Calculated properties

rubidium silver strontium chloride (Rb$_2$AgSrCl$_5$) in Cmc2$_1$; HSE06 hybrid DFT; calculated direct band gap 4.60 eV; calculated E$_g$ (with SOC) 4.54 eV
zirconium tungsten oxide (ZrWO$_4$) in I4$_1$/amd; r2SCAN meta-GGA; magnetic moment per atom 0.00 Bohr magnetons per atom
thorium zirconium fluoride (ThZr$_2$F$_{12}$) in C2/m; r2SCAN meta-GGA; electron band mass 3.70 m_0
BaCoAl$_6$ intermetallic in P4/mmm; r2SCAN meta-GGA; optical absorption per unit volume of a small spherical particle in water between 400 and 700 nm 13 μm²/μm³; optical absorption per unit volume of a small spherical particle in water between 700 and 1350 nm 7.6 μm²/μm³
Ca$_2$RuPdSn$_4$ intermetallic in Amm2; r2SCAN meta-GGA; bulk modulus K 72 GPa
Cs$_2$B$_{12}$Br$_{12}$ in R-3; r2SCAN and r2SCAN+rVV10; electronic dielectric constant 3.18; ionic dielectric constant ε$_{ion}$ 1.03; optical refractive index 1.78; birefringence Δn 0.024; below-gap reflectance 0.079; electronic contribution to the polarizability 62.2 Å³ per formula unit
Cd$_2$Si$_2$As$_3$P in C2; r2SCAN with spin–orbit coupling; thermopower of the undoped material at 900 K assuming DOS-proportional scattering -556 uV/K
BaCo$_2$P$_2$O$_8$ in R-3; r2SCAN+U; ω$_{max}$ 1168 cm^-1; average phonon frequency 447 cm^-1; Debye temperature θ$_D$ from the average phonon frequency 857 K; largest phonon band gap 304 cm^-1; zero-point vibrational energy 83.1 meV/atom; specific heat at constant volume at 298 K 0.500 J/g·K
C$_{16}$H$_{12}$CdN$_{10}$S$_2$ in P-1, (001) surface, H-terminated, with CH, H, half a plane of C, half a plane of C, N, C and C beneath, from the bulk band edges; HSE06 hybrid DFT; VBM depth below vacuum 5.45 eV
Cu5ZnAl in Cmcm; r2SCAN meta-GGA; Cu 3d partial density of states at the Fermi level per eV per Cu atom 0.088; Zn 3d partial density of states at the Fermi level per eV per Zn atom 0.008; Al 3p partial density of states at the Fermi level per eV per Al atom 0.45
CuNiMnO4 in P4322; r2SCAN+U; shear modulus μ 66 GPa; modulus of elasticity 176 GPa
Sc11Mg9Pt4 in Cmmm; r2SCAN meta-GGA; Sc 3d partial density of states at the Fermi level per eV per Sc atom 1.31; Pt 5d partial density of states at the Fermi level per eV per Pt atom 0.12
C$_4$H$_{15}$N$_5$O$_5$S in P-1; r2SCAN+rVV10; ΔH$_f$ -0.57 eV/atom
barium magnesium fluoride (BaMg$_2$F$_6$) in P4/mmm, at 300 K; r2SCAN meta-GGA; phonon thermal conductivity in the a direction inside one 100 nm grain 3.4 W/(m K); grain-interior phonon thermal conductivity parallel to b at 100 nm grain size 3.4 W/(m K); intragrain lattice thermal conductivity along c for a grain size of 100 nm 1.6 W/(m K)
platinum aluminum antimonide (Pt$_5$AlSb) in P4/mmm; r2SCAN meta-GGA; 5p-projected electron count per Sb site in the occupied bands 3.3; Sb 5p-band center vs. E$_F$ (occupied states) -4.76 eV
Zn$_4$MgSe$_2$Te$_3$ in R3m, +2% uniaxial strain along [1-100]; HSE06 hybrid DFT (remark: without LO-TO splitting); highest-frequency Γ mode without LO–TO splitting 299 cm^-1
scandium ruthenium telluride (Sc$_2$RuTe$_2$) in I-42d, (101) surface; r2SCAN meta-GGA; WF 3.35 eV
CuAl2PS2 in I-4m2; HSE06 hybrid DFT; calculated VBM–CBM gap 2.32 eV
CrB-type GaLu; r2SCAN meta-GGA (remark: metallic, and in good metals electrons carry most of the heat); K/G 1.48; speed of sound (longitudinal) 4.04 km s⁻¹; v$_t$ 2.41 km s⁻¹; Debye sound velocity v$_D$ 2.67 km s⁻¹; Debye temperature T$_D$ 284 K; minimum lattice thermal conductivity 0.63 W/(m K)
Ba4SbBr3 in P2/c; HSE06 hybrid DFT; calculated E$_g$ (with SOC) 0.00 eV
SrSi$_7$P$_{10}$ in P1; r2SCAN meta-GGA; wavenumber of the most intense Raman band 291 cm^-1; area fraction of the most intense Raman line in per cent 21; Raman efficiency dS/dΩ of the most intense line 4700 ×10⁻⁹ per cm per sr; Raman efficiency summed over all modes 22000 ×10⁻⁹ per cm per sr; average electronic dielectric constant 10.17
Ruddlesden-Popper Zn$_2$K$_3$F$_7$, (101) surface, terminated by half a plane of K, with F, K and F beneath; r2SCAN meta-GGA; shift of the outer K atoms toward the vacuum, relative to the slab midplane -0.16 Å
ordered Mg$_{0.25}$Zn$_{0.75}$Te in P-43m; PET-MAD-S 1.6 (machine-learned potential); ΔH$_f$ -0.70 eV/atom
HfTl$_2$Cl$_2$F$_4$ in C2/m; r2SCAN+rVV10; E$_{hull}$ 104 meV/atom; E$_{coh}$ 4.68 eV/atom; volumetric mass density 6.51 g/cm^3; formation energy per atom including spin-orbit coupling -2.679 eV/atom